DFT results

Y$_4$SnAsS$_2$ (Imma) by r2SCAN => formation energy relative to the convex hull 61 meV per atom, atomisation energy per atom 5.34 eV per atom, density of states at the Fermi level 0.29 per eV per atom, unrenormalised electronic heat capacity coefficient 5.52 mJ/(mol K²), mass density 5.22 g/cc, DFT+SOC formation energy -1.777 eV per atom
Hf$_3$Mn$_8$Ga (P3m1) by r2SCAN => formation energy relative to the convex hull 60 meV per atom, atomisation energy per atom 4.12 eV per atom, density of states at the Fermi level 0.62 per eV per atom, unrenormalised electronic heat capacity coefficient 17.4 mJ/(mol K²), mass density 9.46 g/cc, DFT+SOC formation energy -0.142 eV per atom
Sr$_2$Ag$_2$ZrS$_5$ (C2/m) by r²SCAN, harmonic, at constant volume => lattice specific heat at 298 K in the harmonic approximation (r2SCAN) 235 J/(mol K)
Y$_2$Ni$_2$Ga (Immm) by r2SCAN => isochoric heat capacity C$_V$ at T = 50 K 44.0 J/(mol K), isochoric heat capacity C$_V$ at T = 100 K 91.0 J/(mol K), isochoric heat capacity C$_V$ at T = 200 K 114.5 J/(mol K), isochoric heat capacity C$_V$ at T = 298 K 120.0 J/(mol K), isochoric heat capacity C$_V$ at T = 600 K 123.5 J/(mol K), isochoric heat capacity C$_V$ at T = 1000 K 124.5 J/(mol K)
Sr$_2$CePaAs$_4$ (P2/m) by r²SCAN+rVV10 => formation energy relative to the convex hull 11 meV per atom, atomisation energy per atom 4.91 eV per atom, density of states at the Fermi level 0.26 per eV per atom, unrenormalised electronic heat capacity coefficient 4.88 mJ/(mol K²), mass density 6.19 g/cc, DFT+SOC formation energy -1.499 eV per atom
Co$_2$Zn (P$\bar{3}$m1) by r2SCAN => formation energy relative to the convex hull 68 meV per atom, atomisation energy per atom 3.61 eV per atom, density of states at the Fermi level 0.58 per eV per atom, unrenormalised electronic heat capacity coefficient 4.11 mJ/(mol K²), mass density 8.79 g/cc
Ta$_2$Nb (P$\bar{3}$m1) by r2SCAN => formation energy relative to the convex hull 0.0 meV per atom, atomisation energy per atom 7.46 eV per atom, density of states at the Fermi level 1.19 per eV per atom, unrenormalised electronic heat capacity coefficient 8.43 mJ/(mol K²), mass density 13.95 g/cc, DFT+SOC formation energy -0.010 eV per atom
ZrRuRhGa (F$\bar{4}$3m) by PBEsol+DMFT => γ 0.872 mJ/(mol K²)
Ba2Sn3O8 (C2/m) by r2SCAN => isochoric heat capacity C$_V$ at T = 50 K 53 J/(mol K), isochoric heat capacity C$_V$ at T = 100 K 117 J/(mol K), isochoric heat capacity C$_V$ at T = 200 K 209 J/(mol K), isochoric heat capacity C$_V$ at T = 298 K 259 J/(mol K), isochoric heat capacity C$_V$ at T = 600 K 304 J/(mol K), isochoric heat capacity C$_V$ at T = 1000 K 317 J/(mol K)
Ba6PtSb2N (P21/c) by r²SCAN+rVV10 => formation energy relative to the convex hull 91 meV per atom, atomisation energy per atom 3.98 eV per atom, density of states at the Fermi level 0.29 per eV per atom, unrenormalised electronic heat capacity coefficient 6.8 mJ/(mol K²), mass density 5.76 g/cc, DFT+SOC formation energy -0.979 eV per atom
NiNb$_4$Se$_8$ (P6$_3$/mmc) by r2SCAN => formation energy relative to the convex hull 0.0 meV per atom, atomisation energy per atom 4.85 eV per atom, density of states at the Fermi level 0.32 per eV per atom, unrenormalised electronic heat capacity coefficient 9.9 mJ/(mol K²), mass density 6.65 g/cc
Zr$_3$NiLiCuAl$_3$ (P$\bar{6}$2c), at 6 GPa by PBEsol+DMFT => γ 11.646 mJ/(mol K²)
Cu$_2$MnGaSe$_4$ (I$\bar{4}$) by r2SCAN => vibrational entropy S$_{vib}$ at T = 50 K 40.8 J/(mol K), vibrational entropy S$_{vib}$ at T = 100 K 110.4 J/(mol K), vibrational entropy S$_{vib}$ at T = 200 K 220.8 J/(mol K), vibrational entropy S$_{vib}$ at T = 298 K 294.4 J/(mol K), vibrational entropy S$_{vib}$ at T = 600 K 429.6 J/(mol K), vibrational entropy S$_{vib}$ at T = 1000 K 531.2 J/(mol K)
rock-salt SnTe (Fm-3m) by PBEsol => average linear thermal expansion coefficient at room temperature 18.29 ppm/K, mean Gruneisen parameter ⟨γ⟩ (300 K) 2.077, heat capacity at room temperature under constant pressure 50.88 J/(mol K), S_298.15 99.76 J/(mol K) [experiment: linear thermal expansion coefficient = 21 10⁻⁶/K (cubic, 270 K), heat capacity = 12 cal/(mol K) (NaCl type, 300 K), standard entropy = 98.7 J/(mol K) (298 K)]
(10$\bar{1}$0) TiTaAl surface (P6$_3$/mmc), 3.9 Å film by PBEsol+DMFT => γ 9.903 mJ/(mol K²)
Ca2NiPt3Sb4 (P-4m2) by r2SCAN => formation energy relative to the convex hull 112 meV per atom, atomisation energy per atom 4.30 eV per atom, density of states at the Fermi level 0.48 per eV per atom, unrenormalised electronic heat capacity coefficient 11.2 mJ/(mol K²), mass density 9.10 g/cc, DFT+SOC formation energy -0.677 eV per atom